First-principles data

SrMg2 (space group Imma)
functional: r2SCAN meta-GGA
energy above the convex hull: 73 meV atom⁻¹
cohesive energy (E_coh): 1.78 eV per atom
DOS at E_F: 0.63 per eV per atom
bare Sommerfeld coefficient: 4.50 mJ/(mol K²)
density: 2.28 g/cm^3